Calculated properties

Mg3Cd [Pm-3m]
functional: PBE
unit cell volume: 87.59 Å³
number of formula units Z: 1
volume per atom: 21.90 Å³

TiMnFeAl [No. 216]
functional: r²SCAN
volume of the conventional unit cell: 220.0 Å³
number of formula units Z: 4
volume per atom: 13.75 Å³

Sc₂SBr₂ [No. 166]
functional: rev-vdW-DF2
volume of the conventional unit cell (hexagonal axes): 338.6 Å³
number of formula units Z: 3
volume per atom: 22.57 Å³

CoAuNi [No. 107]
functional: PBEsol
cell volume: 76.50 Å³
number of atoms in the cell: 6

LaGa₂ [No. 191]
functional: PBEsol
unit cell volume (3 atoms): 69.24 Å³

TiCuGeSb [P4/nmm]
functional: r2SCAN+rVV10
cell volume V (Z = 2): 136.0 Å³

Nb2VSi2 [P4/mbm]
functional: BLYP
volume of the unit cell (Z = 2): 157.9 Å³
volume per atom: 15.79 Å³

Pb2H2O2ClBr [P3m1]
functional: LDA
unit cell volume (8 atoms): 144.6 Å³

Pb3ZnGe5O14 [P321]
functional: r²SCAN
unit cell volume (23 atoms): 312.6 Å³

K2PbF2I4 [I4/mmm]
functional: PBEsol
unit cell volume: 613.6 Å³
number of atoms in the cell: 18

UReO6 [P4/mmm]
functional: MACE-MPA-0 (machine-learned potential)
volume of the unit cell: 128.8 Å³
number of atoms in the cell: 8

CaMgAuIn [No. 12]
functional: r²SCAN
cell volume V: 380.6 Å³
number of formula units Z: 4
volume per atom: 23.79 Å³

KNaCa₂Br₆ [No. 146]
functional: MACE-MPA-0+D3(BJ) (machine-learned potential)
volume of the unit cell (hexagonal axes): 978.4 Å³
number of atoms in the cell: 30

TaPd₅ [No. 65]
functional: HSE12s+SOC
unit cell volume (12 atoms): 181.0 Å³
volume per atom: 15.09 Å³

Mg2YTaO6 [P4/mmm]
functional: r²SCAN
cell volume (10 atoms): 138.7 Å³
volume per atom: 13.87 Å³

SrAs₂O₆ [No. 162]
functional: PET-OMat-S (machine-learned potential)
cell volume V (Z = 1): 116.9 Å³
volume per atom: 12.98 Å³